[G₀W₀@HSE06] BaPtF6 in R-3: smallest direct quasiparticle gap from G0W0 on top of HSE06 = 7.45 eV, smallest vertical gap relative to the band gap E_g, both from HSE06-based G₀W₀ = 0.03 eV
[DFT (PBEsol)] Fe2Rh3Pt2Ni in Pmm2, on the lattice of Fe2Co3Pt2Ni (remark: doubtful): average DOS within approximately ±0.2 eV of the Fermi level = 1.366 states/eV per atom
[r²SCAN+rVV10 with HSE06 band edges] Fm-3m ZrO2 (111) on P21/m V2O5 (001): VBM of the film relative to the substrate = 1.82 eV, CBM of the film relative to the substrate = 3.98 eV
[r2SCAN meta-GGA] CuGe4O12Y2 in No. 2, at 300 K: median mean free path of heat-carrying phonons = 25 nm, median v_g of heat-carrying phonons = 2.9 km/s, median relaxation time τ of the heat carriers = 7.5 ps
[a learned potential, on slabs that it relaxed and DFT didn't] C5Ti6 in No. 12: ⟨γ⟩_Wulff (MLIP-relaxed slabs, not DFT-relaxed) = 2.35 J/m2, Wulff area fraction of the main facet family from slabs relaxed with a machine-learning potential but not with DFT = 63 %, Wulff shape flatness (MLIP-relaxed slabs, no DFT relaxation) = 1.01, equilibrium morphology elongation (slabs optimised with an ML potential, not with DFT) = 1.01, equilibrium morphology sphericity (slabs optimised by ML potential, not by DFT) = 0.83
[r2SCAN meta-GGA] Ca2Pd3Ga4Al in P-4m2: bare plasma frequency ω_pl = 5.24 eV, Fermi velocity v_F (rms) = 6.70 ×10⁵ m/s, ρ_0λ product = 12.3 ×10⁻¹⁶ Ω m², plasma frequency along the direction where it is lowest = 3.31 eV, Drude plasma energy (maximum over directions) = 5.98 eV, resistivity scaling figure of merit ρλ for the best axis = 9.48 ×10⁻¹⁶ Ω m²
[HSE06 hybrid DFT] ordered Hf0.5Ti0.5O2 in No. 88, vacant hafnium site (VHf): (3+/4+) charge transition level above the VBM = 1.26 eV, (3+/4+) charge transition level below the CBM = 3.71 eV, (4−/0) charge transition level above the VBM = 1.65 eV, (4−/0) charge transition level below the CBM = 3.32 eV
[r²SCAN+rVV10] amorphous Ta-Zr-Ti-O (cation ratio Ta:Zr:Ti = 43:38:19) (remark: a learned potential made the glass): specific heat capacity in the harmonic approximation at 100 K = 0.152 J g⁻¹ K⁻¹, specific heat capacity in the harmonic approximation at 150 K = 0.232 J g⁻¹ K⁻¹, specific heat capacity in the harmonic approximation at 200 K = 0.295 J g⁻¹ K⁻¹, specific heat capacity in the harmonic approximation at 250 K = 0.343 J g⁻¹ K⁻¹, specific heat capacity in the harmonic approximation at 300 K = 0.378 J g⁻¹ K⁻¹, specific heat capacity in the harmonic approximation at 400 K = 0.424 J g⁻¹ K⁻¹
[r²SCAN+rVV10] Ba2InPd3Sb4 in No. 115: bare plasma frequency ω_pl = 3.04 eV, Fermi velocity v_F (rms) = 4.87 ×10⁵ m/s, ρ_0λ product = 28.3 ×10⁻¹⁶ Ω m², plasma frequency along the direction where it is lowest = 1.73 eV, Drude plasma energy (maximum over directions) = 3.52 eV, resistivity scaling figure of merit ρλ for the best axis = 21.8 ×10⁻¹⁶ Ω m²
[r2SCAN meta-GGA] Yb5Ge3 in P63/mcm: bare plasma frequency ω_pl = 0.80 eV, Fermi velocity v_F (rms) = 0.43 ×10⁵ m/s, ρ_0λ product = 62.9 ×10⁻¹⁶ Ω m², plasma frequency along the direction where it is lowest = 0.63 eV, Drude plasma energy (maximum over directions) = 1.07 eV, resistivity scaling figure of merit ρλ for the best axis = 46.7 ×10⁻¹⁶ Ω m²
[r²SCAN+rVV10] RbLiCeBr6 in P-31c: occupation n_4p per Rb atom = 6.0, Rb 4p-band center vs. VBM (occupied states) = -8.72 eV, occupation n_5d per Ce atom = 2.0, occupation n_4f per Ce atom = 1.0, Ce 4f-band center vs. VBM (occupied states) = -0.50 eV, occupation n_4p per Br atom = 5.4
[r²SCAN+U+rVV10] F6FeO6Ta3 in No. 160: shear modulus = 53 GPa, elastic modulus = 129 GPa
[HSE06 hybrid DFT] MgO6Si2Zn in No. 156, on the lattice of CdZnSi2O6: onset energy of strong light absorption (abs. coeff. 10/μm) = 4.428 eV, spectral reflectance at 589 nm = 10.00 %, 589 nm refractive index = 1.925, imaginary part of the refractive index at 589 nm = 0.000, 193 nm refractive index = 1.887, imaginary part of the refractive index at 193 nm = 0.368
[r2SCAN meta-GGA] ordered CdS0.2Se0.8 in No. 160: min. optical phonon freq. at Γ (imag. as negative) = 24.46 cm-1
[DFT (PBEsol)] LiRh2Zr in No. 123, +2.4% shear strain between [110] and [001]: min. optical phonon freq. at Γ (imag. as negative) = 121.6 cm-1
[r2SCAN meta-GGA] BaMg3Pd in No. 221: bare plasma frequency ω_pl = 3.65 eV, Fermi velocity v_F (rms) = 4.97 ×10⁵ m/s, ρ_0λ product = 20.6 ×10⁻¹⁶ Ω m², charge-current spin polarization P_j = 18 %
[r²SCAN+rVV10 with HSE06 band edges] Pm-3m Fe4N (110)/I-42d ZnSiAs2 (110) (remark: this method failed a lab check: a barrier's change between two metals on one substrate): n-type Schottky barrier height = 1.04 eV, p-type Schottky barrier height = 0.651 eV
[HSE06 hybrid DFT] AsO5V in No. 9: calculated bandgap = 3.67 eV
[r²SCAN+rVV10] Cmcm NbB (010) with a Fm-3m ScAs (100) overlayer: work of separation = 2.77 J/m2, shortest interatomic distance across the interface = 2.56 Å, work function of the film minus that of the substrate = 0.231 eV
[DD-r²SCANH] MgO3Si in No. 62: calculated bandgap = 8.86 eV [experiment: MgO3Si (enstatite, Pbca): band gap 8.8 eV (300 K, normal-incidence specular reflectance)]
[r²SCAN+rVV10] P15Sr in No. 2, (001) face, P termination above 2 P: E_cleav = 26.2 meV/Å^2, mean of the two principal surface stresses (tension positive) = 0.4 N/m
[r²SCAN+U+rVV10] C6H18N2O10Te2V2 in No. 14: in-plane electron effective mass = 32 m₀, m*_DOS (electrons) = 20 m₀, conduction band effective density of states N_c at 300 K = 2.2e+21 cm^-3, E_CB2 − E_CB1 = 0.00 eV, hole effective mass = 5.4 m₀, in-plane effective mass of holes = 3.7 m₀
[r2SCAN meta-GGA] Cu14Si4Zn in No. 122, (101) face: E_surf = 1.52 J/m2
[r²SCAN with spin–orbit coupling] Mg2C in Fm-3m, electrons (remark: The undoped crystal's own electrons and holes change the coefficient by 10 μV/K or more up to 10¹⁸ per cm³ at 900 K, and the second set's often at heavier doping and lower temperature too. Those values hang on the gap, and on giving electrons and holes the same relaxation time. r2SCAN usually makes a gap too narrow. HSE06 gives these bands a gap of 1.39 eV): S at carrier concentration 1e+18 cm⁻³ and T = 900 K = -542 uV/K, S at carrier concentration 1e+19 cm⁻³ and T = 900 K = -374 uV/K, S at carrier concentration 1e+20 cm⁻³ and T = 900 K = -187 uV/K